Simulation summary

## beta-tantalum (P42/mnm)
r2SCAN with the coupling to phonons results
Sommerfeld coefficient γ in r2SCAN: 3.53 mJ/(mol K²)
observed: Ta (Im-3m): Sommerfeld coefficient = 6.15 mJ/(mol K²)